Crystal & Symmetry & Case & Method & Result & lab value \\
\hline
Zr$_5$Si$_{2.25}$Pt$_{0.75}$ & P6$_3$/mcm, #193 & randomly mixed alloy & r²SCAN & ΔE$_f$ -0.84 eV per atom & - \\
hexagonal BaIn$_2$Sb$_2$ & P6$_3$/mmc, #194 & - & r2SCAN+rVV10 & imaginary part of the dielectric constant due to interband transitions at 0.5 eV 1.6; imaginary part of the dielectric constant due to interband transitions at 0.75 eV 1.6; imaginary part of the dielectric constant due to interband transitions at 1 eV 1.8; imaginary part of the dielectric constant due to interband transitions at 1.25 eV 2.6; imaginary part of the dielectric constant due to interband transitions at 1.5 eV 3.9; imaginary part of the dielectric constant due to interband transitions at 2 eV 12 & - \\
orthorhombic BaLaCuSe$_2$S & Cmcm, #63 & - & r2SCAN+rVV10 & rms displacement of Ba along the a axis at 298 K 0.089 Å; u$_{rms}$(Ba) along b at 298 K 0.099 Å; root-mean-square displacement of barium along the c axis at 298 K 0.131 Å; rms displacement of La along the a axis at 298 K 0.079 Å; u$_{rms}$(La) along b at 298 K 0.102 Å; root-mean-square displacement of lanthanum along the c axis at 298 K 0.081 Å & - \\
monoclinic C$_6$Br$_2$F$_4$ & P2$_1$/c, #14 & - & r2SCAN with spin–orbit coupling & spin splitting of the valence band 0.00 meV; spin-splitting parameter α of the valence band 0.00 eV Å; conduction-band spin splitting 0.00 meV; conduction-band spin-splitting coefficient α 0.00 eV Å & - \\
MnFeSi2 & P21 & - & r²SCAN & maximum atomic magnetic moment μ$_{max}$ 1.99 Bohr magnetons; net magnetization 0.81 T; abs(P(E$_F$)) 68 % & - \\
Mg3PtIn3Ge2 & P-62m & - & r²SCAN & computed bandgap 0.00 eV & - \\
triclinic LaCuW$_2$O$_8$ & P$\bar{1}$, #2 & - & r²SCAN & average on-site harmonic force constant for lanthanum 158 N/m; average on-site harmonic force constant for copper 109 N/m; average on-site harmonic force constant for tungsten 785 N/m; average on-site harmonic force constant for oxygen 249 N/m & - \\
WRh & Pmma & - & r²SCAN & mean E$_{vac}$ for a set of vacancies 2.95 eV & - \\
hexagonal Tm$_6$FeSb$_2$ & P$\bar{6}$2m, #189 & - & r2SCAN+rVV10 & ρλ along the worst axis 38.3 ×10⁻¹⁶ Ω m²; transport spin polarization P$_t$ 40 % & - \\
hexagonal Re$_3$N & P$\bar{6}$m2, #187 & - & r²SCAN & high-energy cut-off of the phonon spectrum 77 meV & - \\
Ba3Mg2Ag4Zn2 & P-3m1 & - & r²SCAN & real permittivity ε′ at 633 nm -12; imaginary part of the dielectric function at 633 nm 12 & - \\
defect chalcopyrite CdIn$_2$Se$_4$ & - & - & HSE & computed E$_g$ (direct) 1.85 eV; computed band gap including spin-orbit coupling 1.71 eV; computed direct band gap with SOC 1.71 eV & smallest direct gap = 1.49 eV (β, absorption edge), band gap = 1.3 eV (β, indirect, absorption edge) \\